Calculated properties

HSE06 hybrid DFT predicts that antisite Se on the Si sublattice in Ga2SiSe (space group I-42d, #122) (remark: further charges may be stable) has a transition level above valence band (+2/0) of 1.55 eV and a transition level below conduction band (+2/0) of 0.20 eV.
HSE06 hybrid DFT predicts that a F-on-Se substitution in K2AgAs3Se6 (space group P21/c, #14) (atomic position 4e: 0.09, 0.22, 0.06) has a transition level above valence band (+1/-1) of 1.31 eV and a transition level below conduction band (+1/-1) of 0.82 eV.
DD-RSH-CAM predicts that antisite Cu on the Mg sublattice in stannite-type Cu2MgSnS4 has a transition level above valence band (0/-1) of 1.20 eV and a transition level below conduction band (0/-1) of 0.88 eV.
r2SCAN+rVV10 with HSE06 band edges gives a vacancy on the S sublattice in galena (PbS) (space group Fm-3m, #225) (remark: further charges may be stable) a transition level above valence band (+2/0) of 0.65 eV and a transition level below conduction band (+2/0) of 0.16 eV.
HSE06 hybrid DFT gives a B-on-Ge substitution in LiCa7Ge3H3 (space group Pnma, #62) (on the 4c site with fractional coordinates (0.39, 0.25, 0.42)) a transition level above valence band (0/-1) of 0.71 eV and a transition level below conduction band (0/-1) of 0.53 eV.
r2SCAN with HSE06 band edges predicts that a La-on-Sr substitution in Sr2Bi2O2Se3 (space group C2/m, #12) has a transition level above valence band (+1/-1) of 1.52 eV and a transition level below conduction band (+1/-1) of 0.17 eV.
r2SCAN with HSE06 band edges gives a Mg-on-Cu substitution in kesterite Cu2BeSnSe4 (position 2a, x/a = 0, y/b = 0, z/c = 0) a transition level above valence band (+1/0) of 1.19 eV and a transition level below conduction band (+1/0) of 0.01 eV.
r2SCAN with HSE06 band edges predicts that a vacancy on the Hg sublattice in ordered Mg0.5Hg0.5SiP2 (space group I-4, #82) (remark: further charges may be stable) has a transition level above valence band (+4/+2) of 0.25 eV, a transition level below conduction band (+4/+2) of 1.95 eV, a transition level above valence band (+2/0) of 0.39 eV, a transition level below conduction band (+2/0) of 1.81 eV, a transition level above valence band (-1/-2) of 0.73 eV and a transition level below conduction band (-1/-2) of 1.47 eV.
HSE06 hybrid DFT gives S on N's site in β-SrCN2 (space group R-3m) a transition level above valence band (+1/-1) of 2.74 eV and a transition level below conduction band (+1/-1) of 1.65 eV.
r2SCAN with HSE06 band edges gives a Mn-on-Li substitution in ilmenite LiNbO3 (remark: further charges may be stable) a transition level above valence band (-2/-3) of 4.67 eV, a transition level below conduction band (-2/-3) of 0.83 eV, a transition level above valence band (-3/-4) of 5.26 eV and a transition level below conduction band (-3/-4) of 0.23 eV.
DD-RSH-CAM predicts that interstitial H in calcium indium fluoride CaInF5 (space group C2/c, #15) has a transition level above valence band (+1/-1) of 8.75 eV and a transition level below conduction band (+1/-1) of 2.96 eV.
r2SCAN with HSE06 band edges predicts that a vacancy on the O sublattice in witherite (BaCO3) (space group Pnma, #62) (Wyckoff position 8d at (0.08, 0.04, 0.82)) has a transition level above valence band (+2/+1) of 1.48 eV, a transition level below conduction band (+2/+1) of 4.80 eV, a transition level above valence band (+1/0) of 2.52 eV, a transition level below conduction band (+1/0) of 3.75 eV, a transition level above valence band (0/-1) of 5.88 eV and a transition level below conduction band (0/-1) of 0.40 eV.